{"formula": "K2TbYTe4", "sg": "P2/m", "xc": "r2SCAN+rVV10", "average atomic basin volume of potassium from Bader analysis [Å3]": 22.2, "average atomic basin volume of terbium from Bader analysis [Å3]": 18.4, "average atomic basin volume of yttrium from Bader analysis [Å3]": 16.6, "average atomic basin volume of tellurium from Bader analysis [Å3]": 50.1}
{"formula": "VFe2Co", "sg": "P4/mmm", "xc": "r2SCAN meta-GGA", "average atomic basin volume of vanadium from Bader analysis [Å3]": 10.3, "average atomic basin volume of iron from Bader analysis [Å3]": 12.5, "average atomic basin volume of cobalt from Bader analysis [Å3]": 12.6}
{"formula": "Ti4GaAl", "sg": "P4/mmm", "xc": "r2SCAN meta-GGA", "average atomic basin volume of gallium from Bader analysis [Å3]": 20.8, "average atomic basin volume of aluminum from Bader analysis [Å3]": 21.0}
{"formula": "CaAg6Sn2", "sg": "P4/mmm", "xc": "r2SCAN meta-GGA", "average atomic basin volume of calcium from Bader analysis [Å3]": 16.3, "average atomic basin volume of silver from Bader analysis [Å3]": 19.8, "average atomic basin volume of tin from Bader analysis [Å3]": 29.2}
{"formula": "BaNi2Ge2", "sg": "Pnma", "xc": "r2SCAN meta-GGA", "average atomic basin volume of barium from Bader analysis [Å3]": 27.3, "average atomic basin volume of nickel from Bader analysis [Å3]": 15.2, "average atomic basin volume of germanium from Bader analysis [Å3]": 22.4}
{"formula": "SrSc2Ni9", "sg": "R-3m", "xc": "r2SCAN meta-GGA", "average atomic basin volume of strontium from Bader analysis [Å3]": 15.4, "average atomic basin volume of scandium from Bader analysis [Å3]": 10.8, "average atomic basin volume of nickel from Bader analysis [Å3]": 14.1}
{"formula": "NbMo", "sg": "P4/nmm", "xc": "r2SCAN meta-GGA", "average atomic basin volume of niobium from Bader analysis [Å3]": 15.8, "average atomic basin volume of molybdenum from Bader analysis [Å3]": 17.6}
{"formula": "NaLa4AuO8", "sg": "Cmmm", "xc": "r2SCAN meta-GGA", "average atomic basin volume of sodium from Bader analysis [Å3]": 8.2, "average atomic basin volume of lanthanum from Bader analysis [Å3]": 18.5, "average atomic basin volume of gold from Bader analysis [Å3]": 18.1, "average atomic basin volume of oxygen from Bader analysis [Å3]": 14.0}
{"formula": "MgCuGa", "sg": "Pnma", "xc": "r2SCAN meta-GGA", "average atomic basin volume of magnesium from Bader analysis [Å3]": 6.3, "average atomic basin volume of copper from Bader analysis [Å3]": 20.7, "average atomic basin volume of gallium from Bader analysis [Å3]": 20.4}
{"formula": "RbK2AlAs2", "sg": "Ibam", "xc": "r2SCAN+rVV10", "average atomic basin volume of rubidium from Bader analysis [Å3]": 30.7, "average atomic basin volume of potassium from Bader analysis [Å3]": 25.5, "average atomic basin volume of aluminum from Bader analysis [Å3]": 8.4, "average atomic basin volume of arsenic from Bader analysis [Å3]": 50.6}
{"formula": "Pd4AuAs", "sg": "C2/m", "xc": "r2SCAN meta-GGA", "average atomic basin volume of palladium from Bader analysis [Å3]": 15.5, "average atomic basin volume of gold from Bader analysis [Å3]": 18.2, "average atomic basin volume of arsenic from Bader analysis [Å3]": 13.9}
{"formula": "Fe8Ni", "sg": "I4/mmm", "xc": "r2SCAN meta-GGA", "average atomic basin volume of iron from Bader analysis [Å3]": 11.5, "average atomic basin volume of nickel from Bader analysis [Å3]": 12.4}